Simulation summary

With r²SCAN, we obtain for SmZn5 (space group P6/mmm) a ρλ along the worst axis of 16.8 ×10⁻¹⁶ Ω m².

With r²SCAN, we obtain for Sc3PtC (space group Imma) a ρλ along the worst axis of 47.2 ×10⁻¹⁶ Ω m².

Calculations on CuAsBr (space group R-3m) with r2SCAN+rVV10 yield a ρλ along the worst axis of 757 ×10⁻¹⁶ Ω m².

With r²SCAN, we obtain for ZrCuAl2 (space group P4/mmm) a ρλ along the worst axis of 16.6 ×10⁻¹⁶ Ω m².

With r²SCAN, we obtain for Ca2Mg6Sn3 (space group P-62m) a ρλ along the worst axis of 61.2 ×10⁻¹⁶ Ω m².

Calculations on Mg3Rh2Pd (space group Cmmm) with r²SCAN yield a ρλ along the worst axis of 11.6 ×10⁻¹⁶ Ω m².

Calculations on WRuB (space group C2/m) with r²SCAN yield a ρλ along the worst axis of 12.7 ×10⁻¹⁶ Ω m².

With r²SCAN, we obtain for Y4Pd15Bi (space group P4/mmm) a ρλ along the worst axis of 37.3 ×10⁻¹⁶ Ω m².

With r²SCAN, we obtain for Zr2NiSi (space group Amm2) a ρλ along the worst axis of 16.8 ×10⁻¹⁶ Ω m² and a transport spin polarization Pt of 6 %.

Calculations on BiVS2 (space group P-1) with r²SCAN yield a ρλ along the worst axis of 182 ×10⁻¹⁶ Ω m².

With r2SCAN+rVV10, we obtain for Ti2AsSe2 (space group R-3m) a ρλ along the worst axis of 75.5 ×10⁻¹⁶ Ω m².

Calculations on NiCoSe4 (space group P21/c) with r²SCAN yield a ρλ along the worst axis of 64.3 ×10⁻¹⁶ Ω m² and a transport spin polarization Pt of 100 %.

With r²SCAN, we obtain for V2Pd8Pt (space group C2/m) a ρλ along the worst axis of 18.8 ×10⁻¹⁶ Ω m² and a transport spin polarization Pt of -18 %.

Calculations on YZr2Co2 (space group I4/mmm) with r²SCAN yield a ρλ along the worst axis of 20.4 ×10⁻¹⁶ Ω m².

Calculations on BaPtZnIn2 (space group P4/nmm) with r²SCAN yield a ρλ along the worst axis of 36.7 ×10⁻¹⁶ Ω m².

Calculations on 2H-niobium(IV) selenide (space group P63/mmc) with r2SCAN+rVV10 yield a ρλ along the worst axis of 63.4 ×10⁻¹⁶ Ω m² and a transport spin polarization Pt of 20 %.

Calculations on Mg3Pd4Si (space group I4/mmm) with r²SCAN yield a ρλ along the worst axis of 10.4 ×10⁻¹⁶ Ω m².

Calculations on Mg3Cu8In (space group R3m) with r²SCAN yield a ρλ along the worst axis of 11.3 ×10⁻¹⁶ Ω m².

Calculations on DyCr4Al8 (space group I4/mmm) with r²SCAN yield a ρλ along the worst axis of 60.4 ×10⁻¹⁶ Ω m².

With r²SCAN, we obtain for MoIrGa (space group I4mm) a ρλ along the worst axis of 23.6 ×10⁻¹⁶ Ω m².

With r²SCAN, we obtain for CaPd4Zn2In (space group R-3m) a ρλ along the worst axis of 12.5 ×10⁻¹⁶ Ω m².

Calculations on Hf3Ni2AuZn3 (space group P-62m) with r²SCAN yield a ρλ along the worst axis of 29.1 ×10⁻¹⁶ Ω m².

Calculations on Pd5Zn2Sb (space group Fmm2) with r²SCAN yield a ρλ along the worst axis of 24.4 ×10⁻¹⁶ Ω m².

Calculations on Mn5Co (space group C2/m) with r²SCAN yield a ρλ along the worst axis of 42.2 ×10⁻¹⁶ Ω m².